{"compound": "In2Ta3Te6", "space_group": "R32", "method": "r2SCAN+rVV10", "imaginary dielectric function ε_2 (interband only) at 3 eV": 13, "imaginary dielectric function ε_2 (interband only) at 5 eV": 12}
{"compound": "Na3ZnH5", "space_group": "I4/mcm", "method": "r²SCAN", "effective mass of electrons in the (001) plane [mₑ]": 1.2, "electron effective mass along the c axis [mₑ]": 0.57}
{"compound": "ScS", "space_group": "P63/mmc", "expt.": "ScS (Fm-3m): density 3.59 g/cm³ (pycnometry)", "method": "r2SCAN+rVV10", "D_calc [g/cm³]": 3.58, "energy above the lowest-energy combination of other phases [meV per atom]": 63, "cohesive energy (E_coh) [eV atom⁻¹]": 5.75, "N(E_F) [per eV per atom]": 0.54}
{"compound": "In3TiRh4", "space_group": "P4/mmm", "method": "PET-OMAD-S (machine-learned potential)", "incompressibility [GPa]": 173}
{"compound": "HfMn3P2", "space_group": "I4mm", "system": "using the HfTi3P2 cell parameters", "method": "r²SCAN", "DOS near E_F (about ±0.2 eV) [states/eV per atom]": 0.572, "spin polarization P close to the Fermi level [%]": -4.54, "highest spin moment of any atom [μ_B]": 3.950}
{"compound": "Mg2Ta2O7", "space_group": "P-1", "system": "calculated at 600 K", "method": "r²SCAN", "phonon frequency at which cumulative κ_lat reaches 50% of the total [cm⁻¹]": 65, "phonon frequency at which cumulative κ_lat reaches 90% of the total [cm⁻¹]": 399}
{"compound": "Ca2Pd4GaSn3", "space_group": "P-4m2", "method": "r²SCAN", "plasma frequency ω_p [eV]": 5.20, "Fermi-surface rms average of v_F [×10⁵ m/s]": 6.72, "product of resistivity and mean free path [×10⁻¹⁶ Ω m²]": 12.7, "ħω_p,min [eV]": 4.16, "maximum plasma frequency [eV]": 5.65, "electrical resistivity times electron mean free path (ρ·λ) for transport along the best axis [×10⁻¹⁶ Ω m²]": 10.5}
{"compound": "Y5ScN6", "space_group": "C2/m", "method": "r2SCAN + spin-orbit coupling", "remark": "The undoped crystal's own electrons and holes change the coefficient by 10 μV/K or more up to 10¹⁸ per cm³ at 600 K and up to 10¹⁹ at 900 K, and the second set's often at heavier doping and lower temperature too. Those values, of which some even have their sign reversed, hang on the gap, and on giving electrons and holes the same relaxation time. r2SCAN usually makes a gap too narrow. HSE06 gives these bands a gap of 1.05 eV", "largest principal value of the undoped σ/τ tensor at 300 K [×10¹⁸ per Ω m s]": 0.00011, "largest principal value of the undoped σ/τ tensor at 600 K [×10¹⁸ per Ω m s]": 0.056, "largest principal value of the undoped σ/τ tensor at 900 K [×10¹⁸ per Ω m s]": 0.58, "σ_2/τ (undoped, 300 K) [×10¹⁸ per Ω m s]": 0.00011, "σ_2/τ (undoped, 600 K) [×10¹⁸ per Ω m s]": 0.055, "σ_2/τ (undoped, 900 K) [×10¹⁸ per Ω m s]": 0.57}
{"compound": "VPtGa", "space_group": "P63/mmc", "method": "GGA-PBEsol", "remark": "not the ground state; doubtful", "E_form [eV atom⁻¹]": -0.48}
{"compound": "CrVO3", "space_group": "P1", "method": "r2SCAN+U", "rate of change of the band gap with pressure [meV/GPa]": -7.6, "calculated ∂E_g/∂(ln V) [eV]": 1.72, "calculated V(∂E_g^dir/∂V) [eV]": 1.71, "d ln M/d ln V": 0.28, "hydrostatic bulk modulus [GPa]": 228}
{"compound": "Mo(O2)F5", "space_group": "Immm", "method": "r2SCAN+rVV10", "hydrostatic bulk modulus [GPa]": 10.8}
{"compound": "Tl3GaS4", "space_group": "I422", "method": "r²SCAN", "mean atomic volume [Å³/atom]": 25.5}
{"compound": "Ca2PO3N", "space_group": "Pnma", "method": "r²SCAN", "net spin moment [μ_B/atom]": 0.00}
{"compound": "Im-3m Ta (110) on a Fm-3m La (111) substrate, lattice match 2", "method": "r2SCAN+rVV10", "work of separation W_sep [J/m^2]": 2.74, "minimum interfacial distance [Å]": 2.95, "work function of Ta minus that of La [eV]": 1.61}
{"compound": "Ba2Ca2As2O", "space_group": "I4/mmm", "system": "calculated at 600 K", "method": "r2SCAN+rVV10", "frequency at 50% cumulative lattice thermal conductivity for 100 nm grains [cm⁻¹]": 61, "frequency at 90% cumulative lattice thermal conductivity for 100 nm grains [cm⁻¹]": 275}
{"compound": "PbCl4", "space_group": "I-42m", "method": "r2SCAN+D3(BJ)", "lowest zone-centre optic mode frequency (negative when imaginary) [cm⁻¹]": 60.27}